DFT results

r²SCAN gives Fe5Co6Ge (space group Immm) a total magnetic moment per atom of 2.1 Bohr magnetons per atom.